Simulation summary

| Crystal | Space group | Case | Functional | Remark | Result | lab value |
|---|---|---|---|---|---|---|
| InGeTe3 | R-3 | hydrogen in an interstitial position (H(i)) | DD-RSH-CAM | - | (−/+) CTL above the VBM 0.97 eV; (−/+) CTL below the CBM 0.26 eV | - |
| BaGeSiS4 | P21/m | Si on Ge's site | r2SCAN+rVV10 with HSE06 band edges | further charges may be stable | (0/2+) CTL above the VBM 1.05 eV; (0/2+) CTL below the CBM 2.35 eV | - |
| germanium-I | - | carbon-phosphorus pair (C(Ge)–P(Ge)) | HSE06 | - | (0/+) CTL above the VBM 0.41 eV; (0/+) CTL below the CBM 0.34 eV; (−/0) CTL above the VBM 0.56 eV; (−/0) CTL below the CBM 0.19 eV | - |
| CaAgSbTe3 | P21/m | substitutional dysprosium on the calcium site (Dy(Ca)) | HSE06 | 4f levels left out | (−/+) CTL above the VBM 0.95 eV; (−/+) CTL below the CBM 0.27 eV | - |
| LiAg2PS4 | I-42m | sulfur vacancy (V(S)) | DD-RSH-CAM | - | (+/2+) CTL above the VBM 0.61 eV; (+/2+) CTL below the CBM 2.77 eV; (0/+) CTL above the VBM 0.85 eV; (0/+) CTL below the CBM 2.53 eV | - |
| 4H-carborundum | - | substitutional beryllium on the silicon site (Be(Si)) | r2SCAN | - | (−/0) CTL above the VBM 0.15 eV; (2−/−) CTL above the VBM 0.82 eV | SiC (6H, P63mc): defect level above the valence band = 600 meV (for Be, 300 to 1000 K, acceptor, second of two levels, Hall data); SiC (phase not stated): defect level above the valence band = 0.43 eV (for Be, acceptor, first of two levels, thermal activation energy at low concentration) |
| Al11O15N | P1 | oxygen interstitial (O(i)) | r2SCAN with HSE06 band edges | - | (2−/−) CTL above the VBM 4.14 eV; (2−/−) CTL below the CBM 1.81 eV | - |
| HfZr3O8 | I-42m | substitutional nitrogen on the oxygen site (N(O)), lattice site 8i, frac. coords [0.25, 0.25, 0.85] | r2SCAN with HSE06 band edges | further charges may be stable | (+/3+) CTL above the VBM 1.85 eV; (+/3+) CTL below the CBM 3.98 eV; (−/+) CTL above the VBM 2.33 eV; (−/+) CTL below the CBM 3.50 eV | - |